{"compound": "orthorhombic Sr3As4", "space_group": "Fdd2", "system": "nitrogen replacing arsenic, 16b (0.09, 0.33, 0.48)", "method": "r²SCAN+rVV10 with HSE06 band edges", "unpaired electron count at charge +1": 1, "unpaired electron count at charge 0": 0.00}
{"compound": "GeO2", "space_group": "C2/c", "method": "DFT (r2SCAN)", "Ge–O nearest-neighbor distance [Å]": 1.71}
{"compound": "trigonal GaSiS3", "space_group": "P-31m", "system": "temperature: 300", "method": "Boltzmann equation in the hybrid HSE06+D3", "HSE06-BTE ⟨κl⟩ at 300 K [W m⁻¹ K⁻¹]": 4.27, "HSE06 Boltzmann-transport lattice thermal conductivity κl along the poorest-conducting direction at 300 K [W m⁻¹ K⁻¹]": 2.47, "HSE06 Boltzmann-transport lattice thermal conductivity anisotropy (highest/lowest direction) at 300 K": 2.09, "avg. phonon linewidth/frequency (300 K, BTE, HSE06) [%]": 3.11, "coherence (tunnelling) conductivity normalised to total κL at 300 K (HSE06 + BTE) [%]": 5.82}
{"compound": "monoclinic NaCu2F8", "space_group": "C2/m", "method": "hybrid DFT (HSE06)", "max abs(m) in Cu atomic spheres [Bohr magnetons]": 0.27, "max abs(m) in F atomic spheres [Bohr magnetons]": 0.19}
{"compound": "Sr5FeMo4O15", "space_group": "P1", "method": "r²SCAN+U", "average Bader volume of Sr [Å3]": 16.0, "average Bader volume of Fe [Å3]": 7.4, "average Bader volume of Mo [Å3]": 9.8, "average Bader volume of O [Å3]": 12.7}
{"compound": "orthorhombic Mg4AgIn2", "space_group": "Cmmm", "method": "DFT (r2SCAN)", "wavelength of the reflectance dip [nm]": 740, "reflectivity at the dip wavelength [%]": 70}
{"compound": "orthorhombic Ta4W4CuRu", "space_group": "Cmmm", "method": "PBEsol+DMFT", "largest long-lived d-shell local moment in the paramagnetic state [Bohr magnetons]": 0.000, "largest unscreened (instantaneous) d-shell local moment [Bohr magnetons]": 1.514, "mass enhancement m*/m": 1.013}
{"compound": "V11Fe", "space_group": "Immm", "method": "DFT (r2SCAN)", "V 3d orbital occupancy per atom": 4.0, "centroid of the occupied V 3d PDOS (EF = 0) [eV]": -1.47, "Fe 3d orbital occupancy per atom": 6.8, "centroid of the occupied Fe 3d PDOS (EF = 0) [eV]": -2.26}